DFT results

Task: estimate the DFT-PBEsol result for GaAlCu2Rh2Ru2 (P4mm).
Answer: volume of the conventional unit cell 103.1 Å³ and number of formula units Z 1

Q: What does DFT-r2SCAN give for Sc6Si2TeSe3 (C2)?
A: The conventional cell volume is 512.5 Å³ and the number of atoms in the cell is 24.

Q: What does DFT-r2SCAN give for Y3V2N6 (I4/mmm)?
A: The volume of the unit cell is 268.4 Å³ and the number of formula units Z is 2.

Task: estimate the DFT-r2SCAN result for Os6RuW (P-6m2).
Answer: unit-cell volume 113.4 Å³ and number of formula units Z 1

Q: What does PBEsol+D3(BJ) give for KCs3Br2I2 (R-3m)?
A: The volume of the unit cell (hexagonal axes, 24 atoms) is 1073 Å³.

Q: What does r2SCAN+rVV10 give for WNbVC3 (I4mm)?
A: The unit cell volume is 122.9 Å³ and the number of formula units Z is 2.

Task: estimate the CHGNet 0.3.0 (machine-learned potential) result for TiGeO4 (P21/c).
Answer: volume of the conventional unit cell (12 atoms) 122.8 Å³

Q: What does DFT-r2SCAN give for Mo3Te3I (R-3)?
A: The volume of the conventional unit cell (hexagonal axes) is 1141 Å³ and the number of formula units Z is 6.

Task: estimate the DFT-r2SCAN result for W5TiSb2 (P-4m2).
Answer: conventional cell volume (Z = 1) 132.9 Å³

Q: What does BEEF-vdW give for phenacite-type zinc orthogermanate?
A: The volume of the unit cell (hexagonal axes) is 1767 Å³ and the number of atoms in the cell is 126.

Task: estimate the DFT-r2SCAN result for BeHfN2 (Cm).
Answer: cell volume 85.60 Å³ and number of formula units Z 2

Q: What does DFT-r2SCAN give for SrIrRhO6 (P-31m)?
A: The volume of the conventional unit cell is 249.5 Å³ and the number of atoms in the cell is 18.